NaZnSb (space group P63mc) / GGA-PBE / cell volume V 161.2 Å³ / number of formula units Z 2 / volume per atom 26.86 Å³
double perovskite Sr2CuWO6 / GGA-PBE / cell volume 257.1 Å³ / number of formula units Z 2
K2Ca4AuSnSb2 (space group I4/mmm) / r²SCAN+rVV10 / volume of the unit cell (20 atoms) 657.4 Å³
LaAlGe2 (space group P-3m1) / PET-MAD-S 1.6 (machine-learned potential) / volume of the unit cell 183.0 Å³ / number of formula units Z 2 / volume per atom 22.88 Å³
TiTa3B4 (space group Pmm2) / r²SCAN / unit-cell volume 88.59 Å³ / number of atoms in the cell 8
Cd2Si2SbPAs2 (space group C2) / r²SCAN / unit cell volume 395.1 Å³ / number of atoms in the cell 16
BaLa2InN (space group P4/mmm) / GGA-PBEsol / volume of the unit cell (5 atoms) 140.2 Å³ / volume per atom 28.03 Å³
AgGeSeS2 (space group C2/m) / r²SCAN+rVV10 / volume of the conventional unit cell (Z = 4) 461.8 Å³ / volume per atom 23.09 Å³
Pd2BiTe3 (space group P-3m1) / HISS / volume of the conventional unit cell 302.6 Å³ / number of formula units Z 2
cubic diamond (C) / rSCAN / conventional cell volume (8 atoms) 44.95 Å³ / volume per atom 5.619 Å³
Cd5BeS5Te (space group P3m1) / MACE-MPA-0 (machine-learned potential) / cell volume (12 atoms) 309.1 Å³
Ta2VN3 (space group P-62m) / r²SCAN / volume of the conventional unit cell (Z = 1) 60.54 Å³ / volume per atom 10.09 Å³
InGaAl2O6 (space group Cm) / DFT-LDA / unit cell volume 202.1 Å³ / number of formula units Z 2
Y3Mn5Ni10 (space group P6mm) / r²SCAN+rVV10 / unit cell volume (18 atoms) 256.9 Å³
LiBrO3 (space group Pnma) / r²SCAN / cell volume 234.6 Å³ / number of formula units Z 4 / volume per atom 11.73 Å³
IrSbPS4Cl3 (space group P-1) / r²SCAN+rVV10 / volume of the unit cell (Z = 2) 510.4 Å³ / volume per atom 25.52 Å³
TiFe2Zn (space group Fm-3m) / r²SCAN / unit cell volume 213.9 Å³ / number of atoms in the cell 16 / volume per atom 13.37 Å³
BaIn4Pb4 (space group I4/mmm) / r²SCAN / cell volume 565.2 Å³ / number of atoms in the cell 18 / volume per atom 31.40 Å³
CrNiAs (space group Pmm2) / GGA-PBEsol / cell volume 77.62 Å³ / number of atoms in the cell 6
Y4RuNi3 (space group P4/mmm) / r²SCAN-L / unit cell volume 154.6 Å³ / number of atoms in the cell 8 / volume per atom 19.33 Å³
PtBr2 (space group P2_1/c) / GGA-PBEsol / unit cell volume 328.8 Å³ / number of atoms in the cell 12
HfGeSi4N8 (space group Pm) / GFN1-xTB (tight binding) / unit cell volume (14 atoms) 170.6 Å³
Hf2TlN (space group P6_3/mmc) / GGA-PBEsol / conventional cell volume 133.0 Å³ / number of formula units Z 2 / volume per atom 16.63 Å³
Ge5Si (space group P3m1) / GGA-PBE / volume of the unit cell 140.7 Å³ / number of formula units Z 1
Tl4BrCl3 (space group Pmmm) / r²SCAN+rVV10 / unit-cell volume 225.5 Å³ / number of atoms in the cell 8
half-Heusler ZrPdGe (space group F-43m) / r²SCAN / unit cell volume 230.7 Å³ / number of formula units Z 4
WP (space group P63/mmc) / MACE-MPA-0 (machine-learned potential) / conventional cell volume (8 atoms) 116.3 Å³ / volume per atom 14.54 Å³
Nb4InGaC2 (space group P-6m2) / GGA-PBEsol / unit-cell volume 118.6 Å³ / number of formula units Z 1
chalcopyrite CuAlSe2 / PBE0 / unit cell volume 350.4 Å³ / number of atoms in the cell 16 / volume per atom 21.90 Å³
Pb2SSe (space group P4/mmm) / GGA-PBEsol / volume of the unit cell 108.0 Å³ / number of atoms in the cell 4
BaMgO2 (space group P3_121) / r²SCAN / volume of the unit cell 203.7 Å³ / number of formula units Z 3 / volume per atom 16.97 Å³
Sr2MoO5 (space group C2/m) / r²SCAN / unit cell volume (Z = 4) 549.8 Å³